HfNa$_2$Se$_3$ (C2/m); r2SCAN + SOC; valence split off energy 0.47 eV; valence spin splitting 0.00 meV; valence spin splitting coefficient α 0.00 eV Å; conduction spin splitting 0.00 meV; conduction spin splitting coefficient α 0.00 eV Å
half-Heusler PbPdZr (F$\bar{4}$3m); r2SCAN + SOC; valence split off energy 0.18 eV; valence spin splitting 0.00 meV; conduction spin splitting 32 meV; conduction spin splitting coefficient α 0.60 eV Å
ThSe$_2$ (Pnma); r2SCAN + SOC; valence split off energy 0.68 eV; valence spin splitting 0.00 meV; valence spin splitting coefficient α 0.00 eV Å; conduction spin splitting 0.00 meV; conduction spin splitting coefficient α 0.00 eV Å
CdLiRbSe$_2$ (I$\bar{4}$m2); r2SCAN + SOC; valence split off energy 0.35 eV; valence spin splitting 0.00 meV; conduction spin splitting 0.00 meV; conduction spin splitting coefficient α 0.05 eV Å
ZrZnBa$_2$Se$_5$ (Cmc2$_1$); r2SCAN + SOC; valence split off energy 0.32 eV; valence spin splitting 0.00 meV; valence spin splitting coefficient α 0.08 eV Å; conduction spin splitting 0.00 meV
AlInZnTe$_4$ (I$\bar{4}$); r2SCAN + SOC; valence split off energy 0.81 eV; valence spin splitting 0.00 meV; valence spin splitting coefficient α 0.06 eV Å; conduction spin splitting 0.00 meV; conduction spin splitting coefficient α 0.13 eV Å
AcTeCl (P4/nmm); r2SCAN + SOC; valence split off energy 1.00 eV; valence spin splitting 0.00 meV; valence spin splitting coefficient α 0.00 eV Å; conduction spin splitting 0.00 meV; conduction spin splitting coefficient α 0.00 eV Å
Cd$_4$TeSe$_2$S (I$\bar{4}$2m); r2SCAN + SOC; valence split off energy 0.42 eV; valence spin splitting 0.00 meV; conduction spin splitting 0.00 meV
Mg$_4$B$_6$O$_{12}$Se (I$\bar{4}$3m); r2SCAN + SOC; valence split off energy 0.22 eV; valence spin splitting 0.00 meV; conduction spin splitting 0.00 meV
CdMgTeSe (Cc); r2SCAN + SOC; valence split off energy 0.62 eV; valence spin splitting 0.00 meV; valence spin splitting coefficient α 0.11 eV Å; conduction spin splitting 0.00 meV; conduction spin splitting coefficient α 0.13 eV Å
Rb2CaCdCl6 (Fm-3m); r2SCAN + SOC; valence split off energy 0.065 eV; valence spin splitting 0.00 meV; valence spin splitting coefficient α 0.00 eV Å; conduction spin splitting 0.00 meV; conduction spin splitting coefficient α 0.00 eV Å